{"compound": "Rb2FeIF6", "space_group": "I4/mmm, tetragonal", "method": "r2SCAN+U", "number of 4p electrons per rubidium atom in filled states": 6.0, "DOS-weighted average of E − E_VBM over occupied Rb 4p states [eV]": -9.81, "number of 3d electrons per iron atom in filled states": 5.5, "DOS-weighted average of E − E_VBM over occupied Fe 3d states [eV]": -6.17, "number of 5p electrons per iodine atom in filled states": 4.3, "DOS-weighted average of E − E_VBM over occupied I 5p states [eV]": -1.13}
{"compound": "amorphous Sn62In21Ga17 oxide", "method": "r2SCAN", "remark": "a learned potential made the glass", "low-frequency dielectric constant": 14.544}
{"compound": "HfGaAl", "space_group": "Cmmm, orthorhombic", "method": "r2SCAN", "modulus of elasticity in shear [GPa]": 76.0, "Young's modulus [GPa]": 187, "Poisson coefficient": 0.23, "crystallographic density Dx [g/cm3]": 8.85, "bulk modulus of elasticity [GPa]": 115, "universal anisotropic index": 0.11}
{"compound": "MgAgInTe3", "space_group": "Cm, monoclinic", "system": "on the lattice of MgAgGaTe3", "method": "PET-OMat-S (machine-learned potential)", "remark": "without LO-TO splitting", "top zone-centre optical mode [1/cm]": 270}
{"compound": "MgAu2Ga", "space_group": "Fm-3m, cubic", "method": "r2SCAN", "remark": "doubtful", "mean carrier speed at the Fermi energy [10⁵ m/s]": 11.98}
{"compound": "Mg2PtPd3(0 1 0) surface", "space_group": "Cmmm, orthorhombic", "system": "6.1 Å film", "method": "PBEsol", "surface energy σ [J/m²]": 1.5}
{"compound": "Eu5Si3H", "space_group": "I422, tetragonal", "method": "r2SCAN", "remark": "without LO-TO splitting", "top zone-centre optical mode [1/cm]": 869}
{"compound": "Cs2TeO3", "space_group": "P-3m1", "method": "HSE06", "calculated minimum vertical gap between the valence and conduction bands [eV]": 4.83, "calculated E_gap with SO coupling [eV]": 4.67}
{"compound": "Zr3Cu4Ge2", "space_group": "P-62m, hexagonal", "method": "r2SCAN", "magnetic moment per atom [μB per atom]": 0.0}
{"compound": "Li2ZrGeO", "space_group": "P4/mmm, tetragonal", "method": "r2SCAN", "volume per atom [A^3/atom]": 13}
{"compound": "Mg2FeRh3", "space_group": "P4/mmm", "method": "r2SCAN", "ΔEf [eV/atom]": -0.4}
{"compound": "Y4Zr3O12", "space_group": "P-1, triclinic", "method": "r2SCAN", "LTC in the direction of easiest heat flow at room temperature from the phonon Boltzmann equation at the r2SCAN level [W/mK]": 7.35}